Computed values

compound & space group & theory & result \\
\hline
rhombohedral In$_{3}$Al$_{2}$AsSb$_{4}$ & R3m, no. 160 & HSE06 & unit cell volume (hexagonal axes) 940.1 Å³; number of formula units Z 3 \\
KBaTa2S6 & P-3 & r2SCAN & unit cell volume 489.0 Å³; number of formula units Z 2 \\
hexagonal MoAl$_{5}$ & P6$_{3}$22, no. 182 & PET-OMat-S (machine-learned potential) & unit cell volume (12 atoms) 184.5 Å³ \\
monoclinic ZrTiSnS$_{6}$ & Cm, no. 8 & r²SCAN+rVV10 & unit cell volume (18 atoms) 396.5 Å³ \\
monoclinic MoSe$_{2}$ & P2$_{1}$/m, no. 11 & rev-vdW-DF2 & unit cell volume (12 atoms) 251.2 Å³; volume per atom 20.94 Å³ \\
rhombohedral LaSeBr & R$\bar{3}$m, no. 166 & HSEsol & unit cell volume (hexagonal axes, Z = 6) 605.7 Å³ \\
tetragonal Zr$_{2}$TaIr & P4$_{2}$/mmc, no. 131 & PET-MAD-S 1.6 (machine-learned potential) & unit cell volume (Z = 2) 149.9 Å³ \\
orthorhombic SrAg$_{2}$SiSe$_{4}$ & I222, no. 23 & r²SCAN+rVV10 & unit cell volume (16 atoms) 393.1 Å³ \\
tetragonal CsHF$_{2}$ & I4/mcm, no. 140 & PBE+D3 & unit cell volume 297.1 Å³; number of atoms in the cell 16 \\
cubic LiCu & Pm$\bar{3}$m, no. 221 & MACE-MPA-0 (machine-learned potential) & unit cell volume 25.79 Å³; number of formula units Z 1 \\
rhombohedral VNbC$_{2}$ & R$\bar{3}$m, no. 166 & r2SCAN & unit cell volume (hexagonal axes) 121.4 Å³; number of formula units Z 3 \\
tetragonal ZrV$_{2}$S$_{5}$ & P4/mmm, no. 123 & r²SCAN+rVV10 & unit cell volume (Z = 1) 138.0 Å³ \\
SrSnTi2O6 & P4/mmm & PBEsol & unit cell volume (10 atoms) 118.8 Å³ \\
AuCu3-type ScIn$_{3}$ & - & PBE & unit cell volume (4 atoms) 93.52 Å³ \\
monoclinic Y$_{2}$AlInO$_{6}$ & Cm, no. 8 & r²SCAN+rVV10 & unit cell volume 760.3 Å³; number of atoms in the cell 60 \\
monoclinic NaGdAu$_{14}$Se$_{16}$ & C2/m, no. 12 & r²SCAN+rVV10 & unit cell volume (Z = 2) 1522 Å³ \\